Simulation summary

Formula & Functional & Remark & Cahill-Pohl minimum thermal conductivity at 300 K [W/(m K)] & Cahill-Pohl minimum thermal conductivity at high temperature [W/(m K)] & Longitudinal speed of sound [km/s] & Transverse speed of sound [km/s] \\
\hline
Si₃₂.₂Ca₁.₇O₆₆.₁ glass & r2SCAN+rVV10 & a learned potential made the glass & 1.0 & 1.2 & 5.81 & 3.43 \\
Sn₁₅.₅In₁₁.₄Ga₁₀O₆₃.₁ glass & r2SCAN+rVV10 & a learned potential made the glass & 0.97 & 1.1 & 5.24 & 2.71 \\
Ga₁₅.₅Mg₁₂.₂In₁₁.₇Sn₂.₅O₅₈.₁ glass & r2SCAN+rVV10 & a learned potential made the glass & 1.0 & 1.2 & 5.57 & 2.87 \\
SiTe glass (atomic ratio Si:Te = 11:89) & r2SCAN+rVV10 & a learned potential made the glass; its conductivities tend to be high & 0.22 & 0.23 & 2.14 & 1.15 \\
Ti₂₃.₃Nb₃Te₆.₆O₆₇.₂ glass & r2SCAN+rVV10 & a learned potential made the glass & 0.97 & 1.1 & 5.15 & 2.83 \\
Si₁₂.₄Zr₉.₈Ta₉.₅O₆₈.₃ glass & r2SCAN+rVV10 & a learned potential made the glass & 0.86 & 0.94 & 4.64 & 2.59 \\
amorphous Ta64Hf36 oxide & r2SCAN+rVV10 & a learned potential made the glass & 0.76 & 0.81 & 4.01 & 2.21 \\
SiN:H glass (62 at.% Si, 32 at.% N and 6 at.% H, 2.383 g/cm3) & r2SCAN+rVV10 & a learned potential made the glass & 1.3 & 1.6 & 8.17 & 4.88 \\
GaGeAsTe glass (atomic ratio Ga:Ge:As:Te = 30:14:6:50) & r2SCAN+rVV10 & a learned potential made the glass; its conductivities tend to be high & 0.32 & 0.33 & 2.75 & 1.56 \\
Ta₁₉.₃Zr₆Ti₄.₈O₆₉.₉ glass & r2SCAN+rVV10 & a learned potential made the glass & 0.87 & 0.96 & 4.61 & 2.47 \\
C:H glass (81 at.% C and 19 at.% H, 2.482 g/cm3) & r2SCAN+rVV10 & a learned potential made the glass & 1.9 & 4.5 & 13.1 & 7.80 \\
GeSbTe glass (atomic ratio Ge:Sb:Te = 8:36:56) & r2SCAN+rVV10 & a learned potential made the glass; its conductivities tend to be high & 0.24 & 0.24 & 2.24 & 1.20 \\
GeTeSe glass (atomic ratio Ge:Te:Se = 24:40:36) & r2SCAN+rVV10 & a learned potential made the glass; its conductivities tend to be high & 0.24 & 0.24 & 2.13 & 1.17 \\
Li–O–Ge glass (20 at.% Li, 56.7 at.% O and 23.3 at.% Ge) & r2SCAN+rVV10 & a learned potential made the glass & 0.96 & 1.1 & 4.83 & 2.65 \\